orthorhombic intermetallic Ca3RhBi2 (Pnma, no. 62)
functional: r²SCAN+rVV10
plasma frequency: 1.49 eV
root mean square (RMS) electron velocity on the Fermi surface: 2.74 ×10⁵ m/s
bulk resistivity × electron mean free path: 63.9 ×10⁻¹⁶ Ω m²
smallest principal plasma frequency: 0.55 eV
max. plasma freq.: 2.44 eV
electrical resistivity times electron mean free path (ρ·λ) for transport along the best axis: 24.8 ×10⁻¹⁶ Ω m²

(100) monoclinic erbium oxide hydroxide surface, top layer H, then 2 O
functional: r2SCAN
remark: 4f levels left out
lowest empty surface level below the bottom of the conduction band: 0.31 eV
mean of the two principal surface stresses (tension positive): 1.7 N/m

cubic iron aluminum silicide (Fe2Al3Si) (Fd-3m, no. 227), Au atom occupying a Fe lattice site, substitution level 1/8
functional: optB88-vdW
electronic density of states near the Fermi level (within about 0.4 eV): 0.552 states/eV per atom
spin polarization near the Fermi level: -2.71 %
net μ_spin per cell: 0.685 μB
maximum site-projected spin moment: 0.148 μB

Ni2ZrAl (Fm-3m)
functional: r2SCAN
volume-normalized absorption cross section of a small nanosphere in water (400–700 nm): 12 μm²/μm³
volume-normalized absorption cross section of a small nanosphere in water (700–1350 nm): 10 μm²/μm³

tetragonal Ta5B2As (I4/mcm, no. 140)
functional: r2SCAN
arsenic 4p occupation number per atom: 3.5
band center ε_4p − E_F of occupied As states: -5.59 eV

V3NiIr2Ga2Al (Amm2)
functional: r2SCAN
DOS at the Fermi level: 0.44 per eV per atom

tetragonal yttrium dicarbide (I4/mmm, no. 139), +1% uniaxial strain parallel to [110]
functional: PBEsol
lowest optical phonon frequency at Γ (imaginary shown as negative): 320.8 cm⁻¹

Si–Al–O–N glass (34.6 at.% Si, 5.2 at.% Al, 27.1 at.% O and 33.2 at.% N)
functional: r²SCAN with HSE06's shift
remark: a learned potential made the glass
theoretical E_g (Tauc): 5.00 eV
index of refraction at 633 nm: 1.826

monoclinic cobalt niobium telluride (CoNbTe2) (P21/c, no. 14)
functional: r²SCAN+rVV10
volume-normalized absorption cross section of a small nanosphere in water (400–700 nm): 12 μm²/μm³
volume-normalized absorption cross section of a small nanosphere in water (700–1350 nm): 4.8 μm²/μm³

orthorhombic lithium manganese vanadium oxide (LiMnVO4) (Cmcm, no. 63)
functional: r²SCAN+U
elastic shear modulus: 48.2 GPa
Young's modulus: 125 GPa
Poisson ratio: 0.29
calculated density: 3.71 g/cc
bulk modulus: 100 GPa
universal anisotropy factor A_U: 0.23

Mn2GaC MAX phase
functional: r2SCAN
formation energy from the elements: -0.17 eV per atom

Cu2Sb (P4/nmm)
functional: PBE
a-axis lattice constant: 4.038 angstrom
cell parameter along the c axis: 6.130 angstrom
expt.: a = 3.99, c = 6.09 Å (Cu2Sb type)

monoclinic potassium yttrium beryllium fluoride (KYBeF6) (P21/m, no. 11)
functional: r2SCAN
b-axis hole effective mass: 6.5 m0
hole mass 7° off [10−1]: 7.6 m0
m_h* along [101]: 22 m0

tetragonal Sr4SbAsO (I4mm, no. 107), mobile holes (h⁺)
functional: HSE06 with spin–orbit coupling
S at carrier concentration 1e+18 cm⁻³ and T = 600 K: 556 μV/K
S at carrier concentration 1e+19 cm⁻³ and T = 600 K: 359 μV/K
S at carrier concentration 1e+20 cm⁻³ and T = 600 K: 176 μV/K
S at carrier concentration 1e+21 cm⁻³ and T = 600 K: 57 μV/K

Ga3In3P2Sb4 (Cm), +3% biaxial strain in the (001) plane, other dimensions held
functional: PBEsol
mean nearest-neighbor separation: 2.585 angstrom
minimum first-shell distance around P: 2.502 angstrom
largest P–ligand distance in the first coordination shell: 2.699 angstrom

trigonal neptunium trihydride (P-3m1, no. 164), +1.2% equibiaxial strain in (0001)
functional: PBEsol
net spin moment: 0.00 μB per atom

Cu3SbSe4 (I-42m), holes
functional: r²SCAN with spin–orbit coupling
remark: The undoped crystal's own electrons and holes change the coefficient by 10 μV/K or more up to 10²¹ per cm³ at 300 K, up to 10²¹ at 600 K and up to 10²¹ at 900 K, and the second set's often at heavier doping and lower temperature too. Those values hang on the overlap, and on giving electrons and holes the same relaxation time. r2SCAN can close a real gap. HSE06 gives these bands no gap
S at carrier concentration 1e+18 cm⁻³ and T = 600 K: 36 μV/K
S at carrier concentration 1e+19 cm⁻³ and T = 600 K: 36 μV/K
S at carrier concentration 1e+20 cm⁻³ and T = 600 K: 37 μV/K
S at carrier concentration 1e+21 cm⁻³ and T = 600 K: 44 μV/K

tetragonal FeInTeO6 (P42nm, no. 102)
functional: r²SCAN+U
Fe-site V_zz: 1.69 ×10²¹ V/m²
η of the EFG at Fe: 0.25
In-site V_zz: 5.55 ×10²¹ V/m²
η of the EFG at In: 0.01
In quadrupolar coupling constant C_Q (absolute value): 104 MHz
maximum indium nuclear quadrupole resonance (NQR) frequency: 17.3 MHz

monoclinic Tl2TiTe3O12 (C2, no. 5)
functional: r2SCAN
theoretical band gap E_g: 2.43 eV

trigonal CsY2CuTe2Se2 (P3m1, no. 156)
functional: r²SCAN+rVV10
calculated density: 5.42 g/cc
E_hull (compound itself excluded from the hull): 98 meV per atom
energy of cohesion: 4.49 eV per atom

V4CTe5 (C2/m)
functional: r²SCAN+rVV10
plasma frequency: 1.17 eV
root mean square (RMS) electron velocity on the Fermi surface: 1.64 ×10⁵ m/s
bulk resistivity × electron mean free path: 68.7 ×10⁻¹⁶ Ω m²
smallest principal plasma frequency: 0.62 eV
max. plasma freq.: 1.79 eV
electrical resistivity times electron mean free path (ρ·λ) for transport along the best axis: 31.9 ×10⁻¹⁶ Ω m²

rhombohedral nickel cobalt oxide (NiCoO2) (R-3m, no. 166), (0001) plane strained biaxially by +3.6%, remaining dimensions unchanged
functional: HSE06
electronic density of states near the Fermi level (within about 0.2 eV): 0.090 states/eV per atom
elastic strain energy: 31.71 meV per atom
mean biaxial stress (tension positive): 13.88 GPa

α-LiSiON
functional: r2SCAN
N quadrupolar coupling constant C_Q (absolute value): 1.78 MHz
maximum nitrogen nuclear quadrupole resonance (NQR) frequency: 1.34 MHz

triclinic strontium molybdenum oxide (Sr3MoO6) (P1, no. 1)
functional: r2SCAN
m_e* (16° from [10−1]): 2.0 m0
effective mass of electrons (12° from the normal to the a–c plane): 2.2 m0
m_e* (10° from [101]): 6.9 m0